DFT results

When RbGaH (C2/m) is calculated with r2SCAN meta-GGA, the cell volume is 287.9 Å³, the number of atoms in the cell is 12 and the volume per atom is 23.99 Å³. When Ga₃Se₄ (Pnma) is calculated with r²SCAN+rVV10, the cell volume is 1489 Å³ and the number of formula units Z is 8. When K2Pb3P (R-3m) is calculated with r2SCAN meta-GGA, the cell volume (hexagonal axes, 18 atoms) is 565.2 Å³. We ran HSE06 hybrid DFT on AlIn₃NSb₃ (Cm) and found that its cell volume (16 atoms) is 401.9 Å³.